DFT results

| Crystal | Space group | System | Method | Result |
|---|---|---|---|---|
| ScSi | Pnma | (110) surface | DFT-r2SCAN | work function φ 3.8 eV |
| Sr2MgH6 | P-3m1 | Na on Sr's site | r2SCAN with HSE06 band edges | (+/-) CTL above the VBM 1.28 eV; (+/-) CTL below the CBM 2.45 eV |
| ScTiSn | P4/nmm, #129 | - | DFT-r2SCAN | antiferromagnetic transition temperature 117 K; T_MFA 249 K; Curie–Weiss temperature 228 K; magnon band width 426 meV; speed of the fastest magnons 7.1 km/s |
| MoCo2 | Cmcm, #63 | under 20 GPa pressure | DFT-PBEsol | frequency of the lowest Γ-point optical mode (negative values denote imaginary frequencies) 140.7 cm⁻¹ |
| Sr5CaAl4 | P4/mmm | - | DFT-PBEsol | formation energy from the elements -0.1 eV per atom |
| wurtzite InN | P6_3mc, #186 | -0.8% strain applied along the [11-20] axis | PET-MAD-S 1.6 (machine-learned potential) | frequency of the lowest Γ-point optical mode (negative values denote imaginary frequencies) 85.99 cm⁻¹ |
| Sr4Hf3SnO12 | P-1, #2 | (001) surface plane, top layer Sr2O2, then 2 O and 2 Hf, from the bulk band edges | DFT-r2SCAN | surface ionisation energy 4.4 eV |
| SrLaGe3 | Cmcm | - | DFT-r2SCAN | D(EF) 0.47 per eV per atom |
| Mg2RhSi2 | P4/mbm, #127 | - | DFT-r2SCAN | D(EF) 0.17 per eV per atom |
| Ca4N2BrI | R-3m, #166 | - | DFT-PBEsol | electron effective mass m* 0.54 m_0 |
| CsTbS2 | P6_3/mmc, #194 | - | r2SCAN+rVV10 | K0 48 GPa |
| Cu3ZnSi4O12 | Pmn2_1, #31 | - | r2SCAN+U | formation energy from the elements -2.2 eV per atom |